Simulation summary

barium bromate (Ba(BrO3)2) in Fdd2, #43
functional: r2SCANh
total magnetic moment per formula unit: 0.00 μB

aluminum oxybromide (AlOBr) in Pmmn, #59
functional: HSE06+D3
total magnetic moment: 0.00 μB/formula unit